Calculated properties

## HfZrC in Imma, #74
DFT (r2SCAN) results
volume: 16.9 Å³ per atom

## SrCaCuSb2 in Cmc21, #36
r2SCAN+rVV10 results
unscreened plasma energy of free electrons: 2.43 eV
least unscreened plasma energy over polarisations: 1.62 eV
lowest plasmon: 1.34 eV
width of clear window above plasmon: 0.00 eV
sunlight absorbed by an opaque piece: 66 %
daylight through a 10 nm film: 58 %